Simulation summary

| compound | symmetry | functional | remark | ΔE_mix vs. P-3m1 LiLuTe2 and P-3m1 LiScTe2 [meV atom⁻¹] |
|---|---|---|---|---|
| Li3Lu2ScTe6 | P-31m | HSE | doubtful: it includes the strain energy of another functional's geometry | 3.974 |